First-principles data

According to r2SCAN+rVV10, harmonic, at constant volume, K2As2P (Fmmm) has a lattice specific heat at 298 K in the harmonic approximation (r2SCAN) of 118.0 J/(mol K). According to r2SCAN, harmonic, at constant volume, CuGeAsS (R3m) has a lattice specific heat at 298 K in the harmonic approximation (r2SCAN) of 91.6 J/(mol K). At the r2SCAN, harmonic, at constant volume level, TiVN2 (R-3m) shows a lattice specific heat at 298 K in the harmonic approximation (r2SCAN) of 73.2 J/(mol K). According to r2SCAN, harmonic, at constant volume, Ba3In2O6 (I4/mmm) (element: O) has a lattice specific heat at 298 K in the harmonic approximation (r2SCAN) of 240 J/(mol K). At the r2SCAN, harmonic, at constant volume level, K2Sb4O11 (C2/m) shows a lattice specific heat at 298 K in the harmonic approximation (r2SCAN) of 318 J/(mol K). According to r2SCAN, harmonic, at constant volume, BaCu2Te2 (Pnma) has a lattice specific heat at 298 K in the harmonic approximation (r2SCAN) of 122.0 J/(mol K). At the r2SCAN, harmonic, at constant volume level, La6Sn3O2 (I4/mmm) shows a lattice specific heat at 298 K in the harmonic approximation (r2SCAN) of 263 J/(mol K). At the r2SCAN, harmonic, at constant volume level, Al4Si3O12 (I-42d) shows a lattice specific heat at 298 K in the harmonic approximation (r2SCAN) of 285 J/(mol K). At the r2SCAN, harmonic, at constant volume level, BaCu4Se3 (Cmcm) shows a lattice specific heat at 298 K in the harmonic approximation (r2SCAN) of 193.6 J/(mol K). According to r2SCAN, harmonic, at constant volume, Li2BeCl4 (Pnma) has a lattice specific heat at 298 K in the harmonic approximation (r2SCAN) of 153.3 J/(mol K). At the r2SCAN, harmonic, at constant volume level, Ca2Rh (Fm-3m) shows a lattice specific heat at 298 K in the harmonic approximation (r2SCAN) of 72.3 J/(mol K). According to r2SCAN, harmonic, at constant volume, Hf3N4 (trihafnium tetranitride) (R-3m) has a lattice specific heat at 298 K in the harmonic approximation (r2SCAN) of 130.9 J/(mol K).